Compound	Symmetry	System	Functional	Remark	Result
Mg3Nb6O11	P-3m1	p-type carriers	HSE06 + spin-orbit coupling	-	highest power factor over relaxation time (300 K) 10 ×10¹⁰ W/(m K² s); highest power factor over relaxation time (600 K) 25 ×10¹⁰ W/(m K² s); highest power factor over relaxation time (900 K) 35 ×10¹⁰ W/(m K² s)
SrMgZnF6	P-31c	conduction-band electrons	HSE06 + spin-orbit coupling	-	highest power factor over relaxation time (300 K) 3.0 ×10¹⁰ W/(m K² s); highest power factor over relaxation time (900 K) 17 ×10¹⁰ W/(m K² s)
Y3SbO7	Cmcm	conduction-band electrons	r2SCAN + spin-orbit coupling	-	highest power factor over relaxation time (300 K) 3.0 ×10¹⁰ W/(m K² s); highest power factor over relaxation time (600 K) 8.2 ×10¹⁰ W/(m K² s); highest power factor over relaxation time (900 K) 14 ×10¹⁰ W/(m K² s)
MoAlB MAB phase	-	conduction-band electrons	HSE06 + spin-orbit coupling	-	highest power factor over relaxation time (300 K) 2.7 ×10¹⁰ W/(m K² s); highest power factor over relaxation time (600 K) 6.1 ×10¹⁰ W/(m K² s); highest power factor over relaxation time (900 K) 7.3 ×10¹⁰ W/(m K² s)
K3ScV2O8	P-3m1	conduction-band electrons	HSE06 + spin-orbit coupling	-	highest power factor over relaxation time (300 K) 10 ×10¹⁰ W/(m K² s); highest power factor over relaxation time (600 K) 24 ×10¹⁰ W/(m K² s); highest power factor over relaxation time (900 K) 33 ×10¹⁰ W/(m K² s)
CsNaTe	P4/nmm	conduction-band electrons	HSE06 + spin-orbit coupling	-	highest power factor over relaxation time (with a coefficient of at least 100 microvolt per K, 600 K) 5.4 ×10¹⁰ W/(m K² s); highest power factor over relaxation time (with a coefficient of at least 100 microvolt per K, 900 K) 13 ×10¹⁰ W/(m K² s)
BeSiAsP	Cc	p-type carriers	r2SCAN + spin-orbit coupling	-	highest power factor over relaxation time (with a coefficient of at least 100 microvolt per K, 300 K) 12 ×10¹⁰ W/(m K² s)
CaAl2Sb2O7	R32	conduction-band electrons	HSE06 + spin-orbit coupling	-	highest power factor over relaxation time (300 K) 16 ×10¹⁰ W/(m K² s); highest power factor over relaxation time (600 K) 30 ×10¹⁰ W/(m K² s); highest power factor over relaxation time (900 K) 42 ×10¹⁰ W/(m K² s)
celestine (SrSO4)	-	conduction-band electrons	r2SCAN + spin-orbit coupling	-	highest power factor over relaxation time (300 K) 2.9 ×10¹⁰ W/(m K² s); highest power factor over relaxation time (600 K) 8.0 ×10¹⁰ W/(m K² s); highest power factor over relaxation time (900 K) 14 ×10¹⁰ W/(m K² s)
AgGeSiP3	Cm	p-type carriers	HSE06 + spin-orbit coupling	-	highest power factor over relaxation time (300 K) 7.0 ×10¹⁰ W/(m K² s); highest power factor over relaxation time (600 K) 20 ×10¹⁰ W/(m K² s); highest power factor over relaxation time (900 K) 32 ×10¹⁰ W/(m K² s)
protoenstatite (MgSiO3)	-	conduction-band electrons	HSE06 + spin-orbit coupling	-	highest power factor over relaxation time (300 K) 2.8 ×10¹⁰ W/(m K² s); highest power factor over relaxation time (600 K) 7.6 ×10¹⁰ W/(m K² s); highest power factor over relaxation time (900 K) 14 ×10¹⁰ W/(m K² s)
Ba2LaNbO6	C2/m	p-type carriers	r2SCAN + spin-orbit coupling	-	highest power factor over relaxation time (300 K) 24 ×10¹⁰ W/(m K² s); highest power factor over relaxation time (600 K) 37 ×10¹⁰ W/(m K² s); highest power factor over relaxation time (900 K) 43 ×10¹⁰ W/(m K² s)
GaTaO4	Cmmm	conduction-band electrons	r2SCAN + spin-orbit coupling	-	highest power factor over relaxation time (300 K) 3.9 ×10¹⁰ W/(m K² s); highest power factor over relaxation time (600 K) 14 ×10¹⁰ W/(m K² s); highest power factor over relaxation time (900 K) 29 ×10¹⁰ W/(m K² s)
CdAlBiTe	R3m	p-type carriers	r2SCAN + spin-orbit coupling	The undoped crystal's own electrons and holes change the coefficient by 10 μV/K or more up to 10¹⁸ per cm³ at 300 K, up to 10¹⁹ at 600 K and up to 10¹⁹ at 900 K, and the second set's often at heavier doping and lower temperature too. Those values, of which some even have their sign reversed, hang on the gap, and on giving electrons and holes the same relaxation time. r2SCAN can close a real gap. HSE06 gives these bands a gap of 0.08 eV	highest power factor over relaxation time (with a coefficient of at least 100 microvolt per K, 300 K) 1.9 ×10¹⁰ W/(m K² s); highest power factor over relaxation time (with a coefficient of at least 100 microvolt per K, 600 K) 9.5 ×10¹⁰ W/(m K² s)
(H3O)2ZrF6	C2/c	electrons	HSE06 + spin-orbit coupling	The electrons are so heavy that they may hop rather than move in bands, which the calculation assumes	highest power factor over relaxation time (300 K) 3.6 ×10¹⁰ W/(m K² s); highest power factor over relaxation time (600 K) 3.9 ×10¹⁰ W/(m K² s); highest power factor over relaxation time (900 K) 3.4 ×10¹⁰ W/(m K² s)
Ca4Bi2O9	P-3c1	electrons	HSE06 + spin-orbit coupling	-	highest power factor over relaxation time (300 K) 3.0 ×10¹⁰ W/(m K² s); highest power factor over relaxation time (600 K) 7.7 ×10¹⁰ W/(m K² s); highest power factor over relaxation time (900 K) 12 ×10¹⁰ W/(m K² s)
ordered Cd0.5Zn0.5Se	R3m	conduction-band electrons	r2SCAN + spin-orbit coupling	-	highest power factor over relaxation time (300 K) 1.3 ×10¹⁰ W/(m K² s); highest power factor over relaxation time (600 K) 3.6 ×10¹⁰ W/(m K² s); highest power factor over relaxation time (900 K) 6.5 ×10¹⁰ W/(m K² s)
La6UO12	R-3	conduction-band electrons	r2SCAN + spin-orbit coupling	The electrons are so heavy that they may hop rather than move in bands, which the calculation assumes	highest power factor over relaxation time (300 K) 0.27 ×10¹⁰ W/(m K² s); highest power factor over relaxation time (600 K) 0.14 ×10¹⁰ W/(m K² s); highest power factor over relaxation time (900 K) 0.094 ×10¹⁰ W/(m K² s)
CaCd2P2	P-3m1	p-type carriers	r2SCAN + spin-orbit coupling	-	highest power factor over relaxation time (300 K) 11 ×10¹⁰ W/(m K² s); highest power factor over relaxation time (600 K) 30 ×10¹⁰ W/(m K² s); highest power factor over relaxation time (900 K) 52 ×10¹⁰ W/(m K² s)
Mg4TeSe2S	P-4m2	electrons	r2SCAN + spin-orbit coupling	-	highest power factor over relaxation time (600 K) 11 ×10¹⁰ W/(m K² s); highest power factor over relaxation time (900 K) 23 ×10¹⁰ W/(m K² s)
α-MgCl2	-	conduction-band electrons	r2SCAN + spin-orbit coupling	-	highest power factor over relaxation time (300 K) 2.6 ×10¹⁰ W/(m K² s); highest power factor over relaxation time (600 K) 7.2 ×10¹⁰ W/(m K² s); highest power factor over relaxation time (900 K) 13 ×10¹⁰ W/(m K² s)
AgInO(SeO4)	C2/c	p-type carriers	HSE06 + spin-orbit coupling	-	highest power factor over relaxation time (300 K) 5.7 ×10¹⁰ W/(m K² s); highest power factor over relaxation time (600 K) 8.6 ×10¹⁰ W/(m K² s); highest power factor over relaxation time (900 K) 10 ×10¹⁰ W/(m K² s)
Ag2CdGeTe2Se2	C2	p-type carriers	HSE06 + spin-orbit coupling	-	highest power factor over relaxation time (with a coefficient of at least 100 microvolt per K, 300 K) 5.7 ×10¹⁰ W/(m K² s); highest power factor over relaxation time (with a coefficient of at least 100 microvolt per K, 600 K) 28 ×10¹⁰ W/(m K² s)
AgScSnS4	Imma	conduction-band electrons	HSE06 + spin-orbit coupling	-	highest power factor over relaxation time (300 K) 2.3 ×10¹⁰ W/(m K² s); highest power factor over relaxation time (600 K) 9.3 ×10¹⁰ W/(m K² s); highest power factor over relaxation time (900 K) 20 ×10¹⁰ W/(m K² s)
BaCaZnTe3	Cmcm	electrons	r2SCAN + spin-orbit coupling	-	highest power factor over relaxation time (300 K) 4.2 ×10¹⁰ W/(m K² s); highest power factor over relaxation time (600 K) 12 ×10¹⁰ W/(m K² s); highest power factor over relaxation time (900 K) 23 ×10¹⁰ W/(m K² s)
HgP2	R3m	electrons	HSE06 + spin-orbit coupling	-	highest power factor over relaxation time (with a coefficient of at least 100 microvolt per K, 300 K) 28 ×10¹⁰ W/(m K² s)
Ba2Mg2As3	C2/m	p-type carriers	HSE06 + spin-orbit coupling	-	highest power factor over relaxation time (300 K) 6.7 ×10¹⁰ W/(m K² s); highest power factor over relaxation time (600 K) 12 ×10¹⁰ W/(m K² s); highest power factor over relaxation time (900 K) 14 ×10¹⁰ W/(m K² s)
LaBiO3	Pnma	conduction-band electrons	r2SCAN + spin-orbit coupling	-	highest power factor over relaxation time (300 K) 17 ×10¹⁰ W/(m K² s); highest power factor over relaxation time (600 K) 31 ×10¹⁰ W/(m K² s); highest power factor over relaxation time (900 K) 35 ×10¹⁰ W/(m K² s)
calcite-type AlBO3	R-3c	p-type carriers	HSE06 + spin-orbit coupling	-	highest power factor over relaxation time (300 K) 15 ×10¹⁰ W/(m K² s); highest power factor over relaxation time (600 K) 43 ×10¹⁰ W/(m K² s); highest power factor over relaxation time (900 K) 63 ×10¹⁰ W/(m K² s)
BaPtF6	R-3m	holes	HSE06 + spin-orbit coupling	The holes are so heavy that they may hop rather than move in bands, which the calculation assumes	highest power factor over relaxation time (300 K) 3.3 ×10¹⁰ W/(m K² s); highest power factor over relaxation time (600 K) 1.9 ×10¹⁰ W/(m K² s); highest power factor over relaxation time (900 K) 1.3 ×10¹⁰ W/(m K² s)
AuGeAs	C2	p-type carriers	r2SCAN + spin-orbit coupling	The undoped crystal's own electrons and holes change the coefficient by 10 μV/K or more up to 10¹⁹ per cm³ at 600 K and up to 10²⁰ at 900 K, and the second set's often at heavier doping and lower temperature too. Those values hang on the gap, and on giving electrons and holes the same relaxation time. r2SCAN usually makes a gap too narrow. HSE06 gives these bands a gap of 0.46 eV	highest power factor over relaxation time (with a coefficient of at least 100 microvolt per K, 300 K) 11 ×10¹⁰ W/(m K² s); highest power factor over relaxation time (with a coefficient of at least 100 microvolt per K, 600 K) 53 ×10¹⁰ W/(m K² s)
HoHO	F-43m	conduction-band electrons	r2SCAN + spin-orbit coupling	-	highest power factor over relaxation time (300 K) 23 ×10¹⁰ W/(m K² s); highest power factor over relaxation time (600 K) 74 ×10¹⁰ W/(m K² s); highest power factor over relaxation time (900 K) 130 ×10¹⁰ W/(m K² s)